Computed values

With r2SCAN+rVV10, we obtain for Ba2UMg2As4 [C2/m] a first-neighbor distance r(Mg–As) of 2.61 angstrom, a first-neighbor distance r(U–As) of 2.91 angstrom and a first-neighbor distance r(Ba–As) of 3.37 angstrom.

Calculations on Sr3TiV2O9 [C2] with r2SCAN+U yield a first-neighbor distance r(V–O) of 1.84 angstrom, a first-neighbor distance r(Ti–O) of 1.90 angstrom and a first-neighbor distance r(Sr–O) of 2.69 angstrom.